Task: estimate the r²SCAN result for Co10Ge3Si3 (space group P-62m).
Answer: unit cell volume 184.3 Å³ and number of atoms in the cell 16

Q: What does r²SCAN give for Ba3Sr2Al5Sn (space group P-6m2)?
A: The unit cell volume is 342.6 Å³ and the number of formula units Z is 1.

Task: estimate the r²SCAN result for RhPd (space group P-3m1).
Answer: unit cell volume (4 atoms) 57.48 Å³

Q: What does SevenNet-l3i5 (machine-learned potential) give for SrCdAsF (space group P4/nmm)?
A: The conventional cell volume is 175.2 Å³ and the number of formula units Z is 2.

Task: estimate the r²SCAN result for TaOsAgO6 (space group P312).
Answer: cell volume V (Z = 1) 113.7 Å³

Task: estimate the rVV10 result for MgTlAlTe4 (space group I-4).
Answer: volume of the unit cell (14 atoms) 491.7 Å³ and volume per atom 35.12 Å³

Q: What does HSE give for Pb4MgS3Se2 (space group I4mm)?
A: The unit-cell volume is 527.2 Å³, the number of formula units Z is 2 and the volume per atom is 26.36 Å³.

Q: What does GGA-PBEsol give for NbW2Mo (space group P4mm)?
A: The unit-cell volume is 63.99 Å³ and the number of formula units Z is 1.

Q: What does HSE give for Li3NbO4 (space group C2/m)?
A: The cell volume V (Z = 2) is 148.6 Å³ and the volume per atom is 9.289 Å³.

Q: What does r²SCAN give for NbMo2O6 (space group P42/mnm)?
A: The unit-cell volume is 207.4 Å³, the number of atoms in the cell is 18 and the volume per atom is 11.52 Å³.

Q: What does r²SCAN give for RbNaTl2Si2 (space group P4mm)?
A: The unit-cell volume is 180.3 Å³ and the number of atoms in the cell is 6.

Task: estimate the MACE-MPA-0 (machine-learned potential) result for BeCdPb2As4 (space group I-42m).
Answer: conventional cell volume (Z = 2) 429.3 Å³